First-principles data

Q: What does r2SCAN give for RhPdB (space group Fdd2)?
A: The shear modulus is 65.7 GPa, the Young modulus is 180 GPa, the Poisson's ratio σ is 0.37, the ρ is 10.1 g/cm³, the B is 236 GPa and the A^U is 1.8.

Q: What does HSE06 give for K2RhBr5 (space group Cmcm)?
A: The calculated VBM–CBM gap is 1.9 eV.

Q: What does PBEsol give for Mo$_3$ZrC$_4$ (space group I4/mmm)?
A: The electronic density of states near the Fermi level (within about 0.2 eV) is 0.544 states/eV per atom, the Hill shear modulus is 152.5 GPa, the Young's modulus E in the Hill approximation is 395.3 GPa, the C11 is 658.4 GPa, the C12 is 155.3 GPa and the C13 is 147.8 GPa.

Task: estimate the r2SCAN result for GaCu$_2$Y$_2$ (space group Immm).
Answer: magnetization 0.076 T and spin polarization at E$_F$ 10 %

Task: estimate the HSE06 result for HgAg$_2$O$_4$ (space group I4$_1$/a).
Answer: calculated VBM–CBM gap 1.9 eV

Q: What does r2SCAN with HSE06 band edges give for interstitial H in La3Cu3Sb4 (space group I-43d)?
A: The (+1/0) CTL above the VBM is 0.53 eV and the (+1/0) CTL below the CBM is 0.01 eV.

Q: What does PBEsol+DMFT at 600 K with no U on the anions give for β-manganese(II) tetraborate (double counting: following, bands: pbesol, kelvin: 600)?
A: The smaller of the magnetic-ion shares of the valence and conduction band edge states in DMFT, taken as 0 when no gap exists or a wide band sets it is 58 %.

Task: estimate the HSE12 result for zinc metatitanate (ZnTiO$_3$) (space group Cmc2$_1$).
Answer: calculated VBM–CBM gap 4.6 eV
When ZnTiO3 (R-3) is measured, the band gap is 3.06 eV.

Q: What does r2SCAN+U give for the (11-20) facet of copper(I) chromite (CuCrO$_2$) (space group P6$_3$/mmc) (top layer CuCrO$_2$, then CuCrO$_2$, from the bulk band edges)?
A: The surface IP is 4.6 eV.

Q: What does r2SCAN+U give for NiCr2O4 (space group Ima2)?
A: The shortest Cr–O distance is 1.97 angstrom and the shortest Ni–O distance is 1.97 angstrom.

Q: What does r2SCAN give for AgMn(SeO4)2 (space group P-1)?
A: The average manganese spin moment with its induced spin polarisation included is 4 Bohr magnetons.

Task: estimate the r2SCAN result for Na4Ni5Pd (space group Cm) (remark: doubtful).
Answer: Hill shear modulus 24.80 GPa, Young's modulus E in the Hill approximation 64.62 GPa, maximum phonon frequency at Γ (simulation cell) 314.6 cm^-1, mixing energy relative to Na$_2$Pd$_3$ and Na$_2$Ni$_3$ in the Immm structure 0.284 meV/atom, polycrystalline Poisson's ratio ν (Hill average) 0.303 and speed of sound (longitudinal, polycrystalline) 4.368 km s⁻¹

Q: What does HSE06 give for Pr on Sr's site in Ba3SrO4 (space group Cmmm) (remark: further charges may be stable; 4f levels left out)?
A: The (+1/0) CTL above the VBM is 3.40 eV and the (+1/0) CTL below the CBM is 0.00 eV.

Task: estimate the r2SCAN result for the 237Np Mössbauer spectrum of CsPb2NpCl8 (space group P-1).
Answer: Np IS vs. NpAl$_2$ 30 mm/s

Task: estimate the r2SCAN result for PtAgZn2 (space group Pmmm).
Answer: number of 5d electrons per platinum atom in filled states 9.3, band center ε_5d − E$_F$ of occupied Pt states -3.53 eV, number of 4d electrons per silver atom in filled states 9.9, band center ε_4d − E$_F$ of occupied Ag states -5.45 eV, number of 3d electrons per zinc atom in filled states 10 and band center ε_3d − E$_F$ of occupied Zn states -7.72 eV

Task: estimate the PBEsol result for Ti2AgAu5 (space group Cmmm).
Answer: electronic density of states near the Fermi level (within about 0.4 eV) 0.699 states/eV per atom, Hill shear modulus 43.05 GPa, Young's modulus E in the Hill approximation 119.0 GPa, maximum phonon frequency at Γ (simulation cell) 201.5 cm^-1, polycrystalline Poisson's ratio ν (Hill average) 0.382 and speed of sound (longitudinal, polycrystalline) 3.887 km s⁻¹